r2SCAN predicts that orthorhombic LaMoO₃ [Pnma] has a net magnetic moment of 0.00 μB/formula unit.

PBE gives orthorhombic Cs₄BaEuTe₄ [I222] a net magnetic moment of 7.0 μB/formula unit.

r2SCAN gives GdBS3 [P-1] a net magnetic moment of 7.0 μB/formula unit.

r2SCAN gives KAm(SO4)2 [P-1] a net magnetic moment of 6.0 μB/formula unit.

r2SCAN gives La3Pd4Zn4 [Immm] a net magnetic moment of 0.00 μB/formula unit.

r2SCAN+rVV10 predicts that rhombohedral HoLuS₃ [R32] (remark: 4f moments left out) has a net magnetic moment of 0.00 μB/formula unit.

r2SCAN predicts that trigonal W₃SiN₆ [P3] has a net magnetic moment of 0.00 μB/formula unit.

PBEsol gives CrFe2Al [P4/mmm] a net magnetic moment of 0.00 μB/formula unit.